Simulation summary

Q: What does SevenNet-l3i5 (machine-learned potential) give for ScCaSe$_{2}$ [R$\bar{3}$m]?
A: The unit cell volume (hexagonal axes, 12 atoms) is 275.6 Å³.